Calculated properties

* gurimite (V2Ba3O8): DFT-r2SCAN unit-cell volume (hexagonal axes, Z = 3) 627.5 Å³, volume per atom 16.09 Å³
* TaBaO3 [Pm-3m, #221]: DFT-r2SCAN volume of the unit cell 68.70 Å³, number of formula units Z 1
* Ti6Mn9BeGa2 [C2]: DFT-r2SCAN cell volume (36 atoms) 520.9 Å³
* TlAg5Se [P4/nmm, #129]: r2SCAN+rVV10 unit cell volume 283.2 Å³, number of formula units Z 2
* Mn3YSi2 [P6/mmm, #191]: DFT-PBE cell volume (Z = 3) 267.7 Å³
* WV2Ge6 [C222, #21]: PET-OMAD-S (machine-learned potential) cell volume 260.0 Å³, number of formula units Z 2
* Sc4Te5S [P-1, #2]: DFT-HSE06 volume of the unit cell 281.5 Å³, number of formula units Z 1
* Cu3RhCa2 [R-3m, #166]: DFT-r2SCAN unit cell volume (hexagonal axes, 18 atoms) 302.6 Å³
* Sn3SrS4 [Cm, #8]: DFT-r2SCAN cell volume V (Z = 2) 419.7 Å³
* ordered In0.5Ga0.5O [R3m, #160]: rev-vdW-DF2 unit cell volume (hexagonal axes) 195.3 Å³, number of atoms in the cell 12
* Ir6Zr2B [Fm-3m, #225]: DFT-r2SCAN cell volume V (36 atoms) 526.0 Å³, volume per atom 14.61 Å³
* tetragonal WCaO4: DFT-PBEsol unit cell volume 308.2 Å³, number of formula units Z 4
* Co3Mn2Si [Cmmm, #65]: DFT-r2SCAN cell volume V 267.6 Å³, number of formula units Z 4
* InCuRuCr [P4mm, #99]: PET-OMat-S (machine-learned potential) (remark: not the ground state) unit-cell volume (4 atoms) 61.55 Å³, volume per atom 15.39 Å³
* NiSi2 [Fm-3m]: SevenNet-0 (machine-learned potential) volume of the conventional unit cell 160.8 Å³, number of atoms in the cell 12
* ilmenite-type SnMgO3 [R-3, #148]: DFT-PBE cell volume V (hexagonal axes) 351.3 Å³, number of atoms in the cell 30, volume per atom 11.71 Å³
* Pb3Nb4 [I4/mmm, #139]: DFT-r2SCAN cell volume (Z = 2) 297.3 Å³
* U2O2Cl5 [Cmmm]: r2SCAN+U unit cell volume (Z = 2) 484.4 Å³, volume per atom 26.91 Å³
* Ru4SrAs12 skutterudite: DFT-r2SCAN unit-cell volume (34 atoms) 625.9 Å³, volume per atom 18.41 Å³
* AlFeGe [P4/nmm, #129]: DFT-PBEsol unit cell volume 83.80 Å³, number of atoms in the cell 6
* CdAg [P4/mmm, #123]: DFT-PBE volume of the conventional unit cell (2 atoms) 38.86 Å³
* inverse spinel TiMg2O4 [Imma, #74]: DFT-r2SCAN volume of the unit cell 299.6 Å³, number of formula units Z 4
* Mg2BaF6 [P63/mcm, #193]: DFT-r2SCAN cell volume V 268.0 Å³, number of formula units Z 2, volume per atom 14.89 Å³
* ScOF [Fdd2, #43]: DFT-r2SCAN cell volume (Z = 16) 546.7 Å³, volume per atom 11.39 Å³